First-principles data

ZnFeP2O7 (P1); r²SCAN (remark: doubtful: the cell and its end members may not have kept one structure); E_mix (ref. Fe2P2O7 and Zn2P2O7, both C2/m): -18.80 meV/atom